{"formula": "NaHg2GaS4", "sg": "#121", "case": "on the lattice of AgHg2GaS4", "xc": "r2SCAN meta-GGA", "lowest optical phonon at the zone centre (negative if imaginary) [cm⁻¹]": 21.44}
{"formula": "KCaI2Br", "sg": "#1", "xc": "r2SCAN meta-GGA", "longest distance from Ca to its first shell of neighbours [Å]": 3.203}
{"formula": "Sr2BeSi2O7", "sg": "#113", "xc": "r2SCAN meta-GGA", "hydrostatic piezoelectric coefficient [pC/N]": 0.0, "largest piezoelectric shear coefficient [pC/N]": 6.9, "largest coupling of a shear thickness vibration [%]": 3.8}
{"formula": "SeS", "sg": "#5", "xc": "r2SCAN+rVV10 and r2SCAN", "strongest Raman line [cm-1]": 244, "strongest Raman line percent of area": 35, "strongest Raman line efficiency [×10⁻⁹ per cm per sr]": 15000, "total Raman efficiency [×10⁻⁹ per cm per sr]": 42000, "mean electronic permittivity": 6.64}
{"formula": "SiSe2", "sg": "#14", "case": "silicon vacancy defect, site 4e at 0.36 0.2 0.36", "xc": "r2SCAN+rVV10 with HSE06 band edges", "remark": "further charges may be stable", "transition level above valence band (+2/0) [eV]": 0.52, "transition level below conduction band (+2/0) [eV]": 2.72, "transition level above valence band (0/-1) [eV]": 1.61, "transition level below conduction band (0/-1) [eV]": 1.64, "transition level above valence band (-1/-2) [eV]": 1.91, "transition level below conduction band (-1/-2) [eV]": 1.33}
{"formula": "Na2Te5", "sg": "#12", "xc": "PET-OMat-S (machine-learned potential)", "remark": "without LO-TO splitting", "highest zone-center phonon [cm-1]": 151}
{"formula": "BeOsSi", "sg": "#107", "xc": "DFT (PBEsol)", "hole mass (harmonic mean over directions) [m_e]": 0.310, "shear modulus (Hill average) [GPa]": 202.2, "Young's modulus (Hill average) [GPa]": 480.8, "elastic constant C11 [GPa]": 483.9, "elastic constant C12 [GPa]": 139.8}
{"formula": "FrCuUTe3", "sg": "Cmcm", "xc": "r2SCAN+rVV10", "distance to the next valence band of its spin [eV]": 0.00}
{"formula": "HoCo3Cu2", "sg": "#191", "case": "(10-11) surface plane, terminated by a half layer of Co, with Cu beneath", "xc": "r2SCAN meta-GGA", "work function [eV]": 4.2}
{"formula": "Ba3NbAs3O", "sg": "#62", "xc": "r2SCAN+rVV10", "bulk modulus [GPa]": 42}
{"formula": "K3Y2BiO6", "sg": "#12", "xc": "r2SCAN meta-GGA", "electron density of states mass [m_e]": 6.0, "effective density of conduction states at 300 K [per cm³]": 3.7e+20, "distance to the next conduction band [eV]": 0.91, "hole mass [m_e]": 3.9, "hole density of states mass [m_e]": 10, "effective density of valence states at 300 K [per cm³]": 8.4e+20}
{"formula": "CoPd3", "sg": "#25", "xc": "r2SCAN meta-GGA", "nearest neighbours (Co–Pd) [Å]": 2.68, "nearest neighbours (Pd–Pd) [Å]": 2.69}
{"formula": "CuZn2GaTe4", "sg": "#121", "case": "(001) surface plane, terminated by a half layer of Zn, with 2 Te beneath", "xc": "r2SCAN+rVV10", "tensile surface stress averaged over directions [N/m]": 0.0}
{"formula": "ordered ZnSn0.5Si0.5P2", "sg": "#82", "xc": "r2SCAN meta-GGA", "hole mass (in the ab plane) [m_e]": 0.46, "hole mass (along c) [m_e]": 0.45}
{"formula": "LuNixRh1−xO3 (x = 0.75)", "sg": "#62", "case": "statistically disordered mixed crystal", "xc": "r2SCAN+U", "mean nearest neighbour distances (Ni–O) [Å]": 1.99, "mean nearest neighbour distances (Rh–O) [Å]": 1.99}
{"formula": "AgBrCl2", "sg": "R-3m", "xc": "r2SCAN+rVV10", "electron density of states mass [m_e]": 0.58, "effective density of conduction states at 300 K [per cm³]": 1.1e+19, "distance to the next conduction band [eV]": 3.66, "hole mass [m_e]": 1.3, "hole density of states mass [m_e]": 2.6, "effective density of valence states at 300 K [per cm³]": 1.1e+20}